DFT results

Task: estimate the DFT (r2SCAN) result for La0.67Hf0.25Ta0.08O1.7 glass (remark: a learned potential made the glass).
Answer: dielectric constant κ (static) 24.8

Q: What does DFT (r2SCAN) give for ScMo6S8 (R-3)?
A: The wavelength at the reflectance minimum is 470 nm and the R_min at the reflectivity dip is 40 %.